Calculated properties

Within PET-MAD-S 1.6 (machine-learned potential), SnZn3Se2STe (space group Cm) is found to have a volume of the conventional unit cell (Z = 2) of 406.8 Å³ and a volume per atom of 25.42 Å³.
Mn3Pd12Sb (space group P4/mmm) was studied in DFT-r2SCAN, where its unit-cell volume (Z = 1) equals 243.0 Å³ and its volume per atom equals 15.19 Å³.
TaAs (space group Pnma) was studied in PET-OMAD-S (machine-learned potential), where its unit-cell volume (Z = 4) equals 138.9 Å³.
Rb3Ge3Br2ClI6 (space group Cm) was studied in DFT-PBEsol, where its unit cell volume (30 atoms) equals 1105 Å³.